Calculated properties

Crystal; Space group; Method; Cell volume V [Å³]; Number of formula units Z
Al₅As₂Sb₃; I4̄m2; PBEsol; 530.2; 2